DFT results

Q: What does r²SCAN+rVV10 and r²SCAN give for cubic Cd$_{8}$Te$_{7}$Se (F$\bar{4}$3m, cubic) (remark: signs depend on the cell's orientation)?
A: The piezoelectric coefficient e14 is -0.10 C/m2.

Q: What does r2SCAN give for Cd2Ge2AsP3 (C2) (remark: signs depend on the cell's orientation)?
A: The piezoelectric coefficient e14 is -0.10 C/m2, the piezoelectric coefficient e16 is 0.00 C/m2, the piezoelectric coefficient e21 is -0.08 C/m2, the piezoelectric coefficient e22 is 0.00 C/m2, the piezoelectric coefficient e23 is 0.13 C/m2 and the piezoelectric coefficient e25 is 0.04 C/m2.

Task: estimate the r²SCAN+rVV10 and r²SCAN result for tetragonal GaAgGeSe$_{4}$ (I$\bar{4}$, tetragonal) (remark: signs depend on the cell's orientation).
Answer: piezoelectric coefficient e14 -0.14 C/m2, piezoelectric coefficient e15 -0.08 C/m2, piezoelectric coefficient e31 0.06 C/m2 and piezoelectric coefficient e36 -0.14 C/m2

Q: What does r2SCAN give for monoclinic AuAsOS (P2$_{1}$, monoclinic) (remark: signs depend on the cell's orientation)?
A: The piezoelectric coefficient e34 is -0.03 C/m2 and the piezoelectric coefficient e36 is 0.08 C/m2.